Calculated properties

With r²SCAN+U, we obtain for NiVO4 (No. 63) a unit-cell volume (Z = 4) of 267.8 Å³ and a volume per atom of 11.16 Å³.
With r²SCAN+rVV10, we obtain for half-Heusler LuPtSb (No. 216) a unit-cell volume of 278.3 Å³ and a number of atoms in the cell of 12.
With r²SCAN-L, we obtain for ZnRuGa (Cmcm) a unit-cell volume of 169.1 Å³, a number of formula units Z of 4 and a volume per atom of 14.09 Å³.
With r²SCAN, we obtain for Hf2Mo3Si4 (No. 14) a unit-cell volume (Z = 2) of 276.9 Å³.
With r²SCAN, we obtain for Cu2CrInO4 (No. 12) (remark: not the ground state) a unit-cell volume (Z = 2) of 196.2 Å³ and a volume per atom of 12.26 Å³.
Calculations on RuReCl6 (No. 162) with r²SCAN+rVV10 yield a unit-cell volume (8 atoms) of 186.0 Å³.
Calculations on Cd4SnSe5 (No. 139) with TM yield a unit-cell volume of 464.4 Å³ and a number of formula units Z of 2.
With SevenNet-0 (machine-learned potential), we obtain for Nb2IrZn (P4/mmm) (remark: doubtful: it relaxed to a cell whose proportions differ from the given one's by over 8%) a unit-cell volume of 65.98 Å³, a number of formula units Z of 1 and a volume per atom of 16.50 Å³.
With SevenNet-l3i5 (machine-learned potential), we obtain for Ge5C (No. 10) a unit-cell volume (Z = 2) of 232.3 Å³ and a volume per atom of 19.36 Å³.
Calculations on Zn5S3Te2 (No. 160) with r²SCAN yield a unit-cell volume (hexagonal axes) of 690.8 Å³ and a number of formula units Z of 3.
With rev-vdW-DF2, we obtain for SnBiSbTe4 (R3m) a unit-cell volume (hexagonal axes) of 701.0 Å³ and a number of formula units Z of 3.
With LDA, we obtain for rhombohedral Bi2Se3 (R-3m) a unit-cell volume (hexagonal axes, Z = 3) of 409.2 Å³.
Calculations on Ba5Zn2 (No. 15) with r²SCAN+rVV10 yield a unit-cell volume (28 atoms) of 1289 Å³ and a volume per atom of 46.03 Å³.
With SCAN+rVV10, we obtain for Cs4KCuO2Te (No. 123) a unit-cell volume of 318.0 Å³ and a number of formula units Z of 1.
Calculations on full-Heusler MgPd2Sb with LDA yield a unit-cell volume (16 atoms) of 262.4 Å³.
With r²SCAN+rVV10, we obtain for MgScZnNi (F-43m) a unit-cell volume (16 atoms) of 253.6 Å³ and a volume per atom of 15.85 Å³.
Calculations on HgZnSeTe (No. 156) with Stillinger-Weber (force field) yield a unit-cell volume of 110.8 Å³, a number of formula units Z of 1 and a volume per atom of 27.70 Å³.
With optB86b-vdW, we obtain for tetragonal sodium tetrahydroborate (No. 137) a unit-cell volume of 107.5 Å³ and a number of formula units Z of 2.
With TM, we obtain for Ta2NbAu (No. 123) a unit-cell volume (4 atoms) of 70.24 Å³.
With r²SCAN, we obtain for Mn2GaS4 (Fd-3m) a unit-cell volume (56 atoms) of 1065 Å³.
Calculations on MgZn6Se5Te2 (No. 160) with PBEsol yield a unit-cell volume (hexagonal axes) of 1030 Å³ and a number of formula units Z of 3.
With SevenNet-0 (machine-learned potential), we obtain for Mn2CSb (No. 194) (remark: doubtful: it relaxed to a cell whose proportions differ from the given one's by over 8%) a unit-cell volume of 96.74 Å³ and a number of formula units Z of 2.
With SevenNet-0 (machine-learned potential), we obtain for ordered Zr0.5Hf0.5O2 (No. 47) a unit-cell volume (12 atoms) of 156.4 Å³ and a volume per atom of 13.03 Å³.
With r²SCAN+D4, we obtain for Sb3GaS4Te2 (No. 8) a unit-cell volume of 528.0 Å³ and a number of formula units Z of 2.
With PBEsol, we obtain for HfZr2TiO8 (Cmm2) a unit-cell volume (24 atoms) of 288.5 Å³ and a volume per atom of 12.02 Å³.
Calculations on Mg3Y3AgZn2 (No. 189) with r²SCAN yield a unit-cell volume of 206.1 Å³ and a number of formula units Z of 1.
Calculations on CaSO4 (Pmn21) with PET-MAD-S 1.6+D3(BJ) (machine-learned potential) yield a unit-cell volume (Z = 2) of 150.9 Å³.
With r²SCAN, we obtain for Na11TlRh6F36 (No. 143) a unit-cell volume of 711.2 Å³ and a number of formula units Z of 1.
With PET-OMat-S (machine-learned potential), we obtain for CdZn3Se3Te (No. 160) a unit-cell volume (hexagonal axes) of 638.3 Å³ and a number of formula units Z of 3.
Calculations on ordered CoNiSi0.5Ge0.5 (No. 156) with PBEsol yield a unit-cell volume (6 atoms) of 65.04 Å³.
Calculations on RbLuSe2 (P63/mmc) with r²SCAN+rVV10 yield a unit-cell volume of 232.3 Å³ and a number of atoms in the cell of 8.
Calculations on MnPtTe (No. 160) with PET-OMat-S (machine-learned potential) yield a unit-cell volume (hexagonal axes) of 192.1 Å³, a number of atoms in the cell of 9 and a volume per atom of 21.34 Å³.